Simulation summary

[r2SCAN] Na4Se3S (P3m1): unit-cell volume = 195.5 Å³, number of atoms in the cell = 8
[PET-OMAD-S+D3(BJ) (machine-learned potential)] wurtzite MgTe (P63mc): conventional cell volume = 128.2 Å³, number of formula units Z = 2, volume per atom = 32.05 Å³